Computed values

## TaVO3 (R3c)
DFT-r2SCAN results
unit cell volume (hexagonal axes): 330.9 Å³
number of formula units Z: 6

## orthorhombic InB₄Ge (Pmmm)
DFT-PBE results
volume of the conventional unit cell (Z = 1): 67.06 Å³

## triclinic Er₄Cu(C₂O₄)₂(HPO₃)₄(OH)·7H₂O (P1)
DFT-r2SCAN results
cell volume V: 616.8 Å³
number of formula units Z: 1
volume per atom: 10.28 Å³

## Ag2In (C2/c)
WC results
unit-cell volume (Z = 4): 222.2 Å³

## orthorhombic Bi₂TeO₆ (Cmce)
MACE-MPA-0+D3(BJ) (machine-learned potential) results
cell volume V: 496.2 Å³
number of formula units Z: 4

## orthorhombic Y₃Co₄Si₄ (Immm)
DFT-r2SCAN results
unit cell volume: 358.2 Å³
number of formula units Z: 2

## BaSrF2Cl2 (Imma)
PBE+D3(BJ) results
conventional cell volume (24 atoms): 523.1 Å³
volume per atom: 21.80 Å³

## brenkite (Ca₂(CO₃)F₂)
DFT-r2SCAN results
cell volume: 373.1 Å³
number of formula units Z: 4